At the DFT-r2SCAN level, Sr6YRhB6O18 (space group R-3) shows a vib. entropy (50 K) of 38 J/(mol K), a vib. entropy (100 K) of 157 J/(mol K), a vib. entropy (200 K) of 394 J/(mol K), a vib. entropy (298 K) of 589 J/(mol K), a vib. entropy (600 K) of 1024 J/(mol K) and a vib. entropy (1000 K) of 1392 J/(mol K).

At the r2SCAN+rVV10 level, chalcopyrite CdGeAs2 (space group I-42d) shows a vib. entropy (50 K) of 22.8 J/(mol K), a vib. entropy (100 K) of 56.8 J/(mol K), a vib. entropy (200 K) of 110.4 J/(mol K), a vib. entropy (298 K) of 146.8 J/(mol K), a vib. entropy (600 K) of 214.4 J/(mol K) and a vib. entropy (1000 K) of 264.8 J/(mol K). In the lab, CdGeAs2 (I-42d) shows a standard entropy of 164.1 J/(mol K).

According to DFT-r2SCAN, YInB2O6 (space group R-3) has a vib. entropy (50 K) of 9 J/(mol K), a vib. entropy (100 K) of 38 J/(mol K), a vib. entropy (200 K) of 104 J/(mol K), a vib. entropy (298 K) of 161 J/(mol K), a vib. entropy (600 K) of 293 J/(mol K) and a vib. entropy (1000 K) of 407 J/(mol K).

At the DFT-r2SCAN level, Sn2BeMgP4 (space group I-4) shows a vib. entropy (50 K) of 18.4 J/(mol K), a vib. entropy (100 K) of 59.2 J/(mol K), a vib. entropy (200 K) of 138.4 J/(mol K), a vib. entropy (298 K) of 201.6 J/(mol K), a vib. entropy (600 K) of 329.6 J/(mol K) and a vib. entropy (1000 K) of 428.8 J/(mol K).

According to r2SCAN+rVV10, Se2O5 (space group P21/c) has a vib. entropy (50 K) of 21.7 J/(mol K), a vib. entropy (100 K) of 56.0 J/(mol K), a vib. entropy (200 K) of 116.2 J/(mol K), a vib. entropy (298 K) of 163.1 J/(mol K), a vib. entropy (600 K) of 264.6 J/(mol K) and a vib. entropy (1000 K) of 348.6 J/(mol K).

According to DFT-r2SCAN, MgCd4O5 (space group I-4) has a vib. entropy (50 K) of 37 J/(mol K), a vib. entropy (100 K) of 92 J/(mol K), a vib. entropy (200 K) of 187 J/(mol K), a vib. entropy (298 K) of 262 J/(mol K), a vib. entropy (600 K) of 419 J/(mol K) and a vib. entropy (1000 K) of 542 J/(mol K).

At the DFT-r2SCAN level, TaO5As (space group P4/n) shows a vib. entropy (50 K) of 8.4 J/(mol K), a vib. entropy (100 K) of 31.5 J/(mol K), a vib. entropy (200 K) of 83.3 J/(mol K), a vib. entropy (298 K) of 128.1 J/(mol K), a vib. entropy (600 K) of 227.5 J/(mol K) and a vib. entropy (1000 K) of 310.8 J/(mol K).

According to DFT-r2SCAN, Ag2SeO4 (space group Fddd) has a vib. entropy (50 K) of 42.0 J/(mol K), a vib. entropy (100 K) of 92.4 J/(mol K), a vib. entropy (200 K) of 165.2 J/(mol K), a vib. entropy (298 K) of 217.7 J/(mol K), a vib. entropy (600 K) of 324.1 J/(mol K) and a vib. entropy (1000 K) of 409.5 J/(mol K). Measurements on it find a standard entropy of 202 J/(mol K) (298.15 K).

At the r2SCAN+rVV10 level, Mo2Se3S (space group P3m1) shows a vib. entropy (50 K) of 10.8 J/(mol K), a vib. entropy (100 K) of 42.6 J/(mol K), a vib. entropy (200 K) of 109.8 J/(mol K), a vib. entropy (298 K) of 160.2 J/(mol K), a vib. entropy (600 K) of 259.2 J/(mol K) and a vib. entropy (1000 K) of 334.2 J/(mol K).

According to r2SCAN+U, NbCrBiO6 (space group Cmm2) has a vib. entropy (50 K) of 12.6 J/(mol K), a vib. entropy (100 K) of 43.2 J/(mol K), a vib. entropy (200 K) of 113.4 J/(mol K), a vib. entropy (298 K) of 175.5 J/(mol K), a vib. entropy (600 K) of 311.4 J/(mol K) and a vib. entropy (1000 K) of 421.2 J/(mol K).

According to r2SCAN+U, CsBa2Cr2F11 (space group I4/mmm) has a vib. entropy (50 K) of 61 J/(mol K), a vib. entropy (100 K) of 160 J/(mol K), a vib. entropy (200 K) of 330 J/(mol K), a vib. entropy (298 K) of 458 J/(mol K), a vib. entropy (600 K) of 714 J/(mol K) and a vib. entropy (1000 K) of 912 J/(mol K).

At the DFT-r2SCAN level, CaCuSe2O6 (space group C2/c) shows a vib. entropy (50 K) of 19 J/(mol K), a vib. entropy (100 K) of 64 J/(mol K), a vib. entropy (200 K) of 151 J/(mol K), a vib. entropy (298 K) of 221 J/(mol K), a vib. entropy (600 K) of 370 J/(mol K) and a vib. entropy (1000 K) of 491 J/(mol K).